monoclinic Bi2KCsO4 (C2)
functional: HSE06
calculated band gap: 3.2 eV

cubic OsTa3 (Pm-3n), uniaxially strained by -1.5% along [110]
functional: HSE06
calculated band gap: 0.0 eV

YCu4 (I4/mmm), (001) surface, 6.7 Å film
functional: HISS
calculated band gap: 0.0 eV

MgMnSnS4 (Imma)
functional: HSE06
calculated band gap: 0.6 eV

orthorhombic Mg3SSe2 (Immm), (001)-oriented surface, film 11.4 angstroms in thickness
functional: r2SCAN
calculated band gap: 1.9 eV

rhombohedral Rh3Ca2As (R-3m), biaxial ε_∥ = -1%, (0001) plane
functional: PBEsol+DMFT
calculated band gap: 0.0 eV

triclinic YAsS4 (P-1)
functional: HSE06
calculated band gap: 2.4 eV

tetragonal Co2FeTa2Ti5 (P4/mbm)
functional: r2SCAN
calculated band gap: 0.0 eV